DFT results

* tetragonal Mg4Co2PtO8 (I4/mmm): r2SCAN+U ferromagnetic stabilization energy relative to the lowest competing magnetic order -82 meV per magnetic atom
* Nb2CSn MAX phase: DFT (PBEsol) density of electronic states g(E) within roughly 0.2 eV on either side of the Fermi level 0.425 states/eV per atom